r2SCAN with spin–orbit coupling predicts that Sc2Rh5AlB2 (P4/mbm) (remark: The undoped crystal's own electrons and holes change the coefficient by 10 μV/K or more up to 10²¹ per cm³ at 300 K, up to 10²¹ at 600 K and up to 10²¹ at 900 K, and the second set's often at heavier doping and lower temperature too. Those values hang on the overlap, and on giving electrons and holes the same relaxation time. r2SCAN can close a real gap. HSE06 gives these bands no gap) has an intrinsic conductivity normalised by the relaxation time τ at 300 K of 130 ×10¹⁸ per Ω m s, an intrinsic conductivity normalised by the relaxation time τ at 600 K of 130 ×10¹⁸ per Ω m s and an intrinsic conductivity normalised by the relaxation time τ at 900 K of 130 ×10¹⁸ per Ω m s.
DFT (r2SCAN) gives monoclinic La₂O₂(SeO₃) (Pc) an energy above the hull (EAH) of 8 meV/atom, an atomization energy per atom of 5.82 eV atom⁻¹ and a density of 5.35 g cm⁻³.
DFT (r2SCAN) predicts that tetragonal WPd₂Pt (P4mm) has a CIE 1976 lightness of 83, an a* value of 0.00, a b* (CIELAB color) of -2 and a colour coordinate C* (CIELAB) of 2.
MN15 gives tetragonal LiCd₂AlSe₄ (I-42m) a calculated VBM–CBM gap of 3.82 eV.
DFT (r2SCAN) predicts that monoclinic Mg₂Pd₃Cu₂ (C2/m) has a modulus of the copper nuclear quadrupole coupling e²Qq/h of 4.45 MHz and a frequency of the uppermost Cu NQR line of 2.28 MHz.
r2SCAN+rVV10 gives tetragonal Cs₂Ag₂TiS₄ (P4₂/mcm) a S c-axis RMS displacement at 298 K of 0.127 Å and a square root of the mean-square displacement (MSD) of S along an axis normal to c at 298 K of 0.117 Å.
DFT (r2SCAN) gives monoclinic CaGe(PO₄)₂ (C2/c) an energy above the hull (EAH) of 0.0 meV/atom, an atomization energy per atom of 5.48 eV atom⁻¹ and a density of 3.63 g cm⁻³.
DFT (r2SCAN) predicts that Mg6AgZn2 (P-3m1) (remark: metallic, and in good metals electrons carry most of the heat) has a bulk-to-shear modulus ratio of 2.89, a longitudinal speed of sound of 4.50 km s⁻¹, a shear wave velocity of 2.19 km s⁻¹, a v_m of 2.46 km s⁻¹, a Debye temperature (Θ_D) of 274 K and a minimum lattice thermal conductivity of 0.69 W/mK.
DFT (r2SCAN) predicts that ZnAlON (Pmc21) has a per cent change in a-axis length for a unit-cell volume change of 1 per cent of 0.33, a Δb/b (%) per 1% ΔV/V of 0.35 and a percentage lattice strain Δc/c at 1% volume dilatation of 0.32.
hybrid DFT (HSE06) gives Ca2Rh3Ni (R-3m) a bulk modulus K of 125 GPa.
DFT (r2SCAN) predicts that the (01-11) surface plane of trigonal Sr₂₄Hf₅SnO₃₆ (P-3) has a surface energy σ of 1.04 J/m2.
r2SCAN+rVV10 gives monoclinic RbKSiSeS₂ (C2/m) an E(VB) − E(VB−1) of 0.12 eV.